First-principles data

MnV3S8 [P63mc]
functional: DFT (r2SCAN)
spin polarisation of current: 97 %

InAg4F8 [R-3m]
functional: DFT (r2SCAN)
spin polarisation of current: -100 %